| compound | space group | case | theory | remark | ω_max(Γ) [cm^-1] |
|---|---|---|---|---|---|
| KInO2 | P63/mmc | +2% biaxial strain in the (11-20) plane, other dimensions held | LDA | without LO-TO splitting | 500 |